Calculated properties

Calculations on hexagonal Y6FeGa2 [P-62m] with r2SCAN yield a maximum sphere-projected spin moment of 2.66 Bohr magnetons.

Calculations on Bi2Sn3Te6 [R-3m] with r2SCAN+rVV10 yield a Pugh's ductility index (B/G) of 1.55, a longitudinal wave velocity of 3.10 km/s, a transverse sound velocity of 1.83 km/s, a vm of 2.02 km/s, a Debye temperature of 188 K and a glass limit of κ_lat of 0.36 W/m-K.